Calculated properties

potassium hypochromate (space group Fmm2) | r²SCAN+U | highest phonon frequency 860 cm-1 | highest longitudinal phonon frequency at gamma 860 cm-1 | mean phonon frequency 289 cm-1 | Debye temperature of the mean phonon frequency 555 K | widest phonon gap 296 cm-1 | zero point energy 53.8 meV/atom